Within DFT (r2SCAN), PaInO3 (Pm-3m) is found to have a net magnetization of 0.00 μB per atom.

NiLi2Cs2F6 (C2/m) was studied in r²SCAN+U, where its net magnetization equals 0.18 μB per atom.

FeTaTe2 (P3m1) was studied in optB86b-vdW, where its net magnetization equals 0.19 μB per atom.

Y8IrAg2 (C2/m) was studied in DFT (r2SCAN), where its net magnetization equals 0.08 μB per atom.

Within DFT (PBEsol), VHf4C3As2 (P-3m1) (remark: the magnetic order is undecided) is found to have a net magnetization of 0.00 μB per atom.

Within r²SCAN+rVV10, NpLi2Br6 (P-31m) is found to have a net magnetization of 0.33 μB per atom.

Within DFT (r2SCAN), Ni3Ga3Si4 (Im-3m) is found to have a net magnetization of 0.00 μB per atom.

Within r²SCAN+rVV10, UNiCsS3 (Cmcm) is found to have a net magnetization of 0.17 μB per atom.

Mg2Ti (P-3m1) was studied in optB86b-vdW, where its net magnetization equals 0.00 μB per atom.

Fe9HfSc2 (R-3m) was studied in DFT (r2SCAN), where its net magnetization equals 1.53 μB per atom.

CuGe4Te4 (P-43m) was studied in DFT (r2SCAN), where its net magnetization equals 0.00 μB per atom.

Within DFT (r2SCAN), Ni2Ba4O7 (C2/m) (remark: the magnetic order is undecided) is found to have a net magnetization of 0.16 μB per atom.

CoMnAs (F-43m) was studied in r²SCANh, where its net magnetization equals 0.02 μB per atom.

Within DFT (r2SCAN), Ge3AsO8 (Immm) is found to have a net magnetization of 0.00 μB per atom.

Within r²SCAN+U, NiSr4Sb3O12 (Im-3m) is found to have a net magnetization of 0.09 μB per atom.

Within DFT (r2SCAN), NiCu3Pd4Mn (Fmm2) (at 2 GPa) is found to have a net magnetization of 0.60 μB per atom.